Computed values

CsZnSbBr4Cl2 [C2, monoclinic] / r2SCAN / average bond length from Cl to its 2 closest atoms 2.562 Å / average bond length from Br to its 2 closest atoms 2.733 Å